Simulation summary

We ran GFN1-xTB (tight binding) on hexagonal AuC6 in #191 (remark: doubtful: it relaxed to a cell whose proportions differ from the given one's by over 8%) and found that its volume of the unit cell is 95.53 Å³ and its number of formula units Z is 1. We ran DFT-PBEsol on trigonal InGa4AlSb6 in #156 and found that its volume of the unit cell is 355.9 Å³ and its number of formula units Z is 1. We ran MS-B86bl on hexagonal Hf3Co2Ag3 in #189 and found that its volume of the unit cell is 134.3 Å³ and its number of atoms in the cell is 8. We ran r2SCAN+rVV10 on orthorhombic Mg2CdMnTe4 in #62 and found that its volume of the unit cell (32 atoms) is 1072 Å³.